CaInZn2 (space group P4/mmm, No. 123) by r2SCAN meta-GGA => unit-cell volume 85.71 Å³, number of formula units Z 1